Simulation summary

Within r²SCAN with HSE06 band edges, interstitial Zn in ZnRh2Se4 in Fd-3m (remark: further charges may be stable) is found to have a 0–0 transition energy for hole capture starting from charge state +1 of 0.67 eV and a d_FC (hole capture, initial charge state +1) of 0.43 eV.

cubic thulium nitride in Fm-3m, cubic (temperature: 300 K) was studied in DFT (r2SCAN), where its median free path ℓ of the phonons that carry heat equals 39 nm, its median phonon group velocity (heat-carrying modes) equals 2.8 km/s and its median relaxation time τ of the heat carriers equals 15 ps.

A neutral vacancy on the Ga sublattice (V_Ga) (site 1 of 3) in tetragonal Ga4 Si1 Sr2 Zn3 in P-4m2, tetragonal (calculated in a cell of 30 atoms) was studied in HISS, where its electronic density of states near the Fermi level (within about 0.4 eV) equals 0.262 states/eV per atom.

F on Te's site in stannite Cu2ZnSiTe4 in I-42m (in the growth that favours it most) was studied in r²SCAN+rVV10 with HSE06 band edges, where its E_f(q = +1, E_F = E_VBM) equals 1.70 eV and its E_f(q = -1, E_F = E_VBM) equals 3.45 eV.

The (011) surface of orthorhombic Ag1 Ba1 Se3 Y1 in Cmcm, orthorhombic was studied in DFT (r2SCAN), where its specific surface energy equals 0.46 J m-2.

orthorhombic Hg1 S3 Zn2 in Fdd2, orthorhombic was studied in DFT (r2SCAN), where its calculated E_g^dir equals 1.46 eV and its calculated band gap in the presence of spin-orbit coupling equals 1.45 eV.

tetragonal Ag2 Cd1 Se4 Sn1 in I-42m, tetragonal was studied in DFT (r2SCAN), where its calculated lowest direct band-gap energy E_dir equals 0.167 eV.

Within DFT (r2SCAN), rhombohedral O12 Sc6 Te1 in R-3, rhombohedral is found to have a bulk elastic modulus of 178 GPa.

Within r²SCAN+rVV10, the (110) surface of monoclinic Bi1 I1 O3 Te1 in P21/c, monoclinic (top layer O, then O (out of TeO2), Te, TeO (out of TeO2) and O, from the bulk band edges) is found to have an E_vac − E_CBM of 3.29 eV.

Within DFT (r2SCAN), Sc2HfSe4 in C2/m is found to have an average volume per atom of 22.4 Å3/atom.

Within DFT (r2SCAN), YMoGe3 in P63/mmc is found to have an imaginary part of the dielectric constant due to interband transitions at 3 eV of 27 and an imaginary part of the dielectric constant due to interband transitions at 5 eV of 11.

Within DD-r²SCANH, tetragonal Al1 Au1 S2 in I-42d, tetragonal is found to have a calculated band-gap energy of 2.19 eV.

Within DFT (r2SCAN), a neutral vacancy on the O sublattice (V_O) in double perovskite Ba2MgUO6 (O-rich regime) is found to have a defect formation energy (no ionic relaxation) of 5.33 eV and a total moment difference (final − initial) of 2 Bohr magnetons.

tetragonal Cd2 S1 Se1 in I41/amd, tetragonal was studied in HISS, where its calculated band-gap energy equals 1.03 eV.

Within hybrid DFT (HSE06), the (100) surface of neighborite (sodium magnesium fluoride) (top layer 2 F, then Na, from the bulk band edges) is found to have a surface ionization potential of 10.49 eV.

Within DFT (r2SCAN), tetragonal Pt7 Ti1 in I4/mmm, tetragonal is found to have an electric field gradient V_zz at Ti of -1.10 ×10²¹ V/m², a quadrupole asymmetry parameter for titanium of 0.00, a magnitude of the Ti quadrupole coupling constant of 6.57 MHz and a highest-frequency Ti NQR line of 1.41 MHz.